| Compound | Space group | Method | Remark | Result |
|---|---|---|---|---|
| La1 Ni2 Sc1 Sn2 | P-3m1, No. 164 | SOGGA | - | cell volume (Z = 1) 120.8 Å³ |
| SrAg5 | P6/mmm | PET-MAD-S 1.6 (machine-learned potential) | - | cell volume (Z = 1) 129.6 Å³ |
| Hf1 O8 Ru2 Ta1 | C2/m, No. 12 | r2SCAN | - | unit-cell volume (Z = 2) 274.2 Å³ |
| C16 Zr2Ni | I4/mcm | HISS+SOC | - | unit-cell volume (12 atoms) 220.3 Å³ |
| Al5 Bi2 P1 Sb2 | Imm2, No. 44 | PET-OMat-S (machine-learned potential) | - | unit-cell volume (Z = 2) 585.2 Å³ |
| Ge5 S2 Se3 | R-3m, No. 166 | PET-OMat-S (machine-learned potential) | - | cell volume V (hexagonal axes) 650.5 Å³; number of formula units Z 3; volume per atom 21.68 Å³ |
| Sr2AgAu3Al4 | P-4m2 | r2SCAN | - | volume of the conventional unit cell 213.2 Å³; number of formula units Z 1; volume per atom 21.32 Å³ |
| C2 Hf1 Nb1 | P4/mmm, No. 123 | PET-OMat-S (machine-learned potential) | - | volume of the conventional unit cell (Z = 1) 47.70 Å³ |
| Be1 Mg5 S3 Te3 | Cm, No. 8 | PBEsol | - | volume of the unit cell (Z = 2) 609.8 Å³ |
| ScFe4Al8 | I4/mmm | r2SCAN | - | unit-cell volume (Z = 2) 368.4 Å³; volume per atom 14.17 Å³ |
| As1 Ge1 O6 V1 | P312, No. 149 | PET-OMat-S (machine-learned potential) | - | unit cell volume 105.6 Å³; number of atoms in the cell 9 |
| Na6PdAu2 | Immm | PBE | - | unit cell volume 904.3 Å³; number of atoms in the cell 36 |
| Al3 As2 B3 N4 | P3m1, No. 156 | rev-vdW-DF2 | - | conventional cell volume (Z = 1) 136.0 Å³ |
| cubic potassium hexabromorhenate | - | PBE | not the ground state | volume of the conventional unit cell (Z = 4) 1207 Å³ |
| rutile magnesium fluoride | P42/mnm, No. 136 | LDA | - | unit-cell volume 62.56 Å³; number of atoms in the cell 6 |
| praseodymium hexaboride (PrB6) | Pm-3m, No. 221 | RPBE | - | unit cell volume (7 atoms) 72.66 Å³ |
| Ba1 Mg2 S2 Se1 | Immm, No. 71 | PBEsol | - | volume of the unit cell 282.5 Å³; number of formula units Z 2; volume per atom 23.54 Å³ |
| barium hexafluorozirconate (BaZrF6) | Fm-3m, No. 225 | r2SCAN | - | volume of the conventional unit cell 783.6 Å³; number of atoms in the cell 32 |
| cobalt phosphosulfide (CoPS) | P213, No. 198 | HSE06 | - | volume of the unit cell 155.7 Å³; number of formula units Z 4 |
| Co1 Ga1 Hf1 Ni1 | Imm2, No. 44 | PET-OMat-S (machine-learned potential) | - | unit-cell volume (8 atoms) 110.9 Å³ |
| ordered Sc0.75In0.25N | Cmmm, No. 65 | PET-OMat-S (machine-learned potential) | - | unit-cell volume (16 atoms) 190.4 Å³ |
| Ge1 O6 Si1 Sn1 | P312, No. 149 | HSE06 | - | unit cell volume 85.90 Å³; number of atoms in the cell 9 |
| Cs2SrCu2H6 | R-3m | r2SCAN | - | cell volume V (hexagonal axes) 635.2 Å³; number of formula units Z 3 |
| Ag3 B2 La1 | P6/mmm, No. 191 | PET-MAD-S 1.6 (machine-learned potential) | - | volume of the conventional unit cell 95.14 Å³; number of atoms in the cell 6 |
| Co1 Pt1 | P63/mmc, No. 194 | LDA | - | conventional cell volume (4 atoms) 51.01 Å³ |
| Be1 Fe1 Si1 | P4/nmm, No. 129 | r2SCAN | - | unit-cell volume (Z = 2) 68.28 Å³ |
| ZrNb2IrSi4 | Pm | PET-OMat-S (machine-learned potential) | - | cell volume (Z = 1) 125.6 Å³ |
| Al1 Zr1 | Pnma, No. 62 | LDA | - | cell volume V (Z = 4) 148.7 Å³ |
| Ca2 O6 Ru1 Zr1 | Fm-3m, No. 225 | SevenNet-0 (machine-learned potential) | - | unit cell volume (40 atoms) 527.9 Å³; volume per atom 13.20 Å³ |
| C3 Hf1 Nb1 Ti1 | Imm2, No. 44 | vdW-DF-C09 | - | unit cell volume 134.1 Å³; number of atoms in the cell 12; volume per atom 11.17 Å³ |
| Al2 As2 O1 Rb2 | C2/m, No. 12 | LAK | - | unit cell volume 344.1 Å³; number of atoms in the cell 14 |
| C1 N1 Ti1 V1 | R3m, No. 160 | r2SCAN | - | unit cell volume (hexagonal axes, Z = 3) 111.0 Å³ |